Calculated properties

| crystal | space group | theory | unit cell volume (hexagonal axes) [Å³] | number of atoms in the cell |
|---|---|---|---|---|
| La(HCO$_{2}$)$_{3}$ | #160 | r²SCAN+rVV10 | 409.9 | 39 |